First-principles data

hexagonal RhScAs (P$\bar{6}$2m, No. 189) by r²SCAN => reflectivity for light of wavelength 450 nm 46 %, reflectivity for light of wavelength 550 nm 44 %, reflectivity for light of wavelength 633 nm 43 %, reflectivity for light of wavelength 650 nm 44 %